DFT-PBEsol run on BaSrP2F10 (Imm2) (remark: doubtful: it relaxed to a cell whose proportions differ from the given one's by over 8%) finished: volume of the conventional unit cell = 460.0 Å³, number of atoms in the cell = 28
r2SCAN+rVV10 run on BiSbSe2Br2 (P3m1) finished: unit-cell volume = 184.3 Å³, number of atoms in the cell = 6